CoGa₀.₅Al₀.₅ (space group Pm3̄m), chemically disordered alloy by r²SCAN -> mixing energy -0.7 meV/atom, interaction parameter -0.005 eV per shared site, net spin moment 0.00 μB/atom, density 7.75 g/cm³, volume above Vegard's law -0.1 %
Au₀.₃₆₇Ga₀.₆₃₃Sb (space group F4̄3m), chemically disordered alloy by r²SCAN+rVV10 -> mixing energy 31.3 meV/atom, interaction parameter 0.270 eV per shared site, density 6.94 g/cm³, volume above Vegard's law 0.0 %
Sc5Si2.25Ga0.75 (space group P63/mcm), random alloy by r²SCAN -> mixing energy -3.2 meV/atom, interaction parameter -0.046 eV per shared site, density 3.53 g/cm³, volume above Vegard's law 0.0 %
Ta₃B₁.₅Ga₀.₅ (space group P4/mbm), chemically disordered alloy by r²SCAN -> mixing energy 79.6 meV/atom, interaction parameter 1.062 eV per shared site, density 14.56 g/cm³, volume above Vegard's law 0.6 %